When S1 Se1 W1 in P3m1 is calculated with PET-OMAD-S+D3(BJ) (machine-learned potential), the conventional cell volume is 211.5 Å³, the number of atoms in the cell is 12 and the volume per atom is 17.63 Å³.
When Ca1 Se4 Tb2 in Pnma is calculated with r2SCAN+rVV10, the unit cell volume is 747.0 Å³, the number of atoms in the cell is 28 and the volume per atom is 26.68 Å³.
When Ru3 Si2 Ta1 in P4/mmm is calculated with PBEsol, the unit cell volume is 79.93 Å³ and the number of formula units Z is 1.
When Ge1 Sn1 in P63mc is calculated with LDA, the volume of the conventional unit cell is 110.3 Å³ and the number of formula units Z is 2.
When C1 Nb1 O1 Zr1 in P4/mmm is calculated with WC, the unit cell volume is 45.97 Å³ and the number of atoms in the cell is 4.
When Hf2 Ni1 Si3 in Fmmm is calculated with PBEsol, the volume of the unit cell (48 atoms) is 727.7 Å³ and the volume per atom is 15.16 Å³.
We ran r²SCAN on NaGdI4 in P2/m and found that its cell volume V (6 atoms) is 251.8 Å³.
We ran SCAN+rVV10 on O8 Se3 Te1 in Pm and found that its conventional cell volume is 169.1 Å³ and its number of formula units Z is 1.
When Nb5WC3N3 in P3m1 is calculated with PBEsol, the cell volume V is 129.7 Å³ and the number of atoms in the cell is 12.
We ran r²SCAN on K2 O6 Ta1 V1 in P4/mmm and found that its volume of the unit cell (Z = 1) is 119.2 Å³ and its volume per atom is 11.92 Å³.
When Ni2 O6 Sb1 Sc1 in R3 is calculated with r2SCAN+U, the volume of the conventional unit cell (hexagonal axes) is 326.1 Å³ and the number of formula units Z is 3.
When Mg1 O4 Si1 V1 in P4122 is calculated with r2SCAN+U, the unit cell volume (28 atoms) is 271.3 Å³.
When TiRuRhTl in F-43m is calculated with PET-OMat-S (machine-learned potential), the unit cell volume is 259.4 Å³ and the number of formula units Z is 4.
We ran r2SCAN+rVV10 on Se6 Ti1 W1 Zr1 in Cm and found that its unit cell volume is 404.4 Å³ and its number of formula units Z is 2.
When wurtzite SiGe in P63mc is calculated with Tersoff (force field), the volume of the unit cell is 85.09 Å³, the number of formula units Z is 2 and the volume per atom is 21.27 Å³.
We ran r²SCAN on As1 Be1 H1 Zn1 in P3m1 and found that its volume of the unit cell is 51.99 Å³ and its number of atoms in the cell is 4.
When Ag1 Ta1 Zn2 in P4mm is calculated with vdW-DF2, the cell volume is 71.07 Å³ and the number of formula units Z is 1.
We ran LDA on Mg1 Se1 Sn1 Te1 in R3m and found that its volume of the conventional unit cell (hexagonal axes, Z = 3) is 311.1 Å³ and its volume per atom is 25.93 Å³.
We ran PET-OMat-S (machine-learned potential) on AgAuTe in Cmcm (remark: doubtful: it relaxed to a cell whose proportions differ from the given one's by over 8%) and found that its unit-cell volume (Z = 4) is 336.8 Å³ and its volume per atom is 28.07 Å³.
When Hf1 P1 in Fm-3m is calculated with r2SCAN+rVV10, the cell volume V (Z = 4) is 141.5 Å³.
When In2 Rh3 Ti1 in P4/mmm is calculated with MACE-MPA-0 (machine-learned potential), the cell volume is 98.22 Å³ and the number of formula units Z is 1.
When Rb2Cd17 in R-3m is calculated with r²SCAN, the unit cell volume (hexagonal axes, Z = 3) is 1402 Å³.
When AuAgSn2 in P21/m is calculated with PBEsol, the unit cell volume (8 atoms) is 171.5 Å³.
When H2 Li2 Pt1 in I4/mmm is calculated with r²SCAN, the cell volume V is 99.10 Å³, the number of atoms in the cell is 10 and the volume per atom is 9.910 Å³.
When rock-salt BaO in Fm-3m is calculated with r²SCAN, the unit cell volume is 170.4 Å³, the number of formula units Z is 4 and the volume per atom is 21.30 Å³.
When Ag3 Bi2 Cu3 Sn2 in Pm is calculated with PBEsol, the cell volume (10 atoms) is 195.0 Å³ and the volume per atom is 19.50 Å³.
We ran AM05 on Hf2Ti2CN3 in Pmmm and found that its conventional cell volume is 84.54 Å³ and its number of atoms in the cell is 8.
When Ba1 Ca2 N6 Si2 Sr2 in C2/c is calculated with r²SCAN, the cell volume V is 839.3 Å³ and the number of atoms in the cell is 52.
When Cd1 In1 Sb1 Se1 in R3m is calculated with r2SCAN+rVV10, the conventional cell volume (hexagonal axes) is 380.6 Å³ and the number of atoms in the cell is 12.
We ran SevenNet-0 (machine-learned potential) on Sr2ScNbO6 in P21/c and found that its conventional cell volume is 270.2 Å³ and its number of formula units Z is 2.
We ran r²SCAN on Al1 Cu1 Ni1 Zn1 in F-43m and found that its cell volume V is 193.9 Å³, its number of formula units Z is 4 and its volume per atom is 12.12 Å³.
When Mg1 Ni2 Sb1 in Fm-3m is calculated with r²SCAN, the unit-cell volume (16 atoms) is 228.3 Å³.